Calculated properties

SnHfS4 [R3m] by r2SCAN+rVV10 → hole mass (harmonic mean over directions) 0.614 m_e
Na2AgCoCl6 (sodium silver cobalt chloride) [P-3m1] by GGA-PBEsol → hole mass (harmonic mean over directions) 2.489 m_e
SnMgPAs [Cc] by GGA-PBEsol → hole mass (harmonic mean over directions) 0.188 m_e, shear modulus (Hill average) 23.59 GPa, Young's modulus (Hill average) 62.02 GPa, Poisson's ratio (Hill average) 0.315, longitudinal speed of sound in a polycrystal 4.696 km/s
Mg2Pb3S3Se2 [Imm2], at 4 GPa by GGA-PBEsol → hole mass (harmonic mean over directions) 0.222 m_e
TiSiO4 [P2/c] by rVV10 → hole mass (harmonic mean over directions) 1.609 m_e
Cu2HgTiS4 (copper mercury titanium sulfide) [I-42m], uniaxially strained by +2.25% along [100] by r²SCAN (remark: doubtful) → hole mass (harmonic mean over directions) 1.097 m_e
Lu2S2Te [P-3m1] by TASK → hole mass (harmonic mean over directions) 0.404 m_e
BeHg2Zn2S5 (beryllium mercury zinc sulfide) [R3m] by MGGAC → hole mass (harmonic mean over directions) 0.551 m_e
NaMnBi [P4/nmm] by GGA-PBEsol → hole mass (harmonic mean over directions) 0.255 m_e, largest spin moment on one atom 4.053 μB; vs experimental value: ordered moment = 4.58 μB (PbFCl type, for Mn, extrapolated to 0 K)
RbKH2S2O6 [P1], -1.5% uniaxial strain along [001] by r²SCAN (remark: doubtful) → hole mass (harmonic mean over directions) 4.441 m_e
TlZnRhI6 (thallium zinc rhodium iodide) [P312] by r²SCAN → hole mass (harmonic mean over directions) 1.176 m_e
CuRb2Cs3SbP [R3m] by HLE17 → hole mass (harmonic mean over directions) 1.491 m_e
C14H4Se12 [P-1], fixed C14H4S12 cell by r2SCAN+D3(BJ) → hole mass (harmonic mean over directions) 1.173 m_e
K2GaScO4 (potassium gallium scandium oxide) [P2/m] by HISS+SOC (remark: doubtful) → hole mass (harmonic mean over directions) 1.308 m_e
Sr2Al3GaS4Se4 [Pm] by GGA-PBEsol → hole mass (harmonic mean over directions) 0.741 m_e, shear modulus (Hill average) 22.65 GPa, Young's modulus (Hill average) 56.44 GPa, highest zone-centre vibration of the computed cell 468.9 cm⁻¹, energy of mixing from SrGa2S2Se2 and SrAl2S2Se2 in the Cccm structure 0.404 meV/atom, Poisson's ratio (Hill average) 0.246
C10H4N2S2 [P-1] by r2SCAN+D3(BJ) → hole mass (harmonic mean over directions) 1.804 m_e
BeZn3S2Te2 [Amm2] by GGA-PBEsol → hole mass (harmonic mean over directions) 0.303 m_e, shear modulus (Hill average) 31.20 GPa, Young's modulus (Hill average) 80.49 GPa, highest zone-centre vibration of the computed cell 460.6 cm⁻¹, Poisson's ratio (Hill average) 0.290, longitudinal speed of sound in a polycrystal 4.606 km/s
AsNbO4 [P-1], 2D form, 1-layer slab by LDA → hole mass (harmonic mean over directions) 1.701 m_e
tricalcium silicate (Ca3SiO5) [P-43m] by r²SCAN (remark: doubtful) → hole mass (harmonic mean over directions) 2.371 m_e
KLuO2 (potassium lutetium oxide) [P63/mmc] by MS2 → hole mass (harmonic mean over directions) 1.242 m_e
TlICl6 [R-3m] by mBEEF → hole mass (harmonic mean over directions) 2.458 m_e
NbPbCaNaO6 [F-43m] by rev-vdW-DF2 (remark: doubtful) → hole mass (harmonic mean over directions) 1.462 m_e
GaInZn2MgO6 [Pm], +1.5% isotropic strain within the (001) plane by r²SCAN → hole mass (harmonic mean over directions) 1.005 m_e, energy relative to the unstrained cell 4.813 meV/atom, mean in-plane stress, positive in tension 4.324 GPa
InSbSSe2 [P3m1] by rev-vdW-DF2 → hole mass (harmonic mean over directions) 0.446 m_e
NbCoPb [F-43m] by WC (remark: doubtful) → hole mass (harmonic mean over directions) 1.295 m_e
CrPS3Te [C2/m] by mTASK → hole mass (harmonic mean over directions) 0.917 m_e, largest spin moment on one atom 3.455 μB
C7H3ClN2O2 [P-1], at 6 GPa by HSE06+D3(BJ) (remark: doubtful) → hole mass (harmonic mean over directions) 2.957 m_e
Mg4Zn3O7 [R3m], -4.5% biaxial strain in the (11-20) plane by GGA-PBEsol → hole mass (harmonic mean over directions) 1.191 m_e, energy relative to the unstrained cell 46.16 meV/atom, mean in-plane stress, positive in tension -17.94 GPa
SnZnLi2STe3 [Cm] by HISS (remark: doubtful) → hole mass (harmonic mean over directions) 0.607 m_e
ordered GaTe0.5S2.5 [P1] by mBJ (remark: doubtful) → hole mass (harmonic mean over directions) 2.039 m_e
Rb3ScCl6 (rubidium scandium chloride) [R-3] by TASK (remark: doubtful) → hole mass (harmonic mean over directions) 5.511 m_e
Mg2HgS2Se [Cm] by GLLB-SC → hole mass (harmonic mean over directions) 0.394 m_e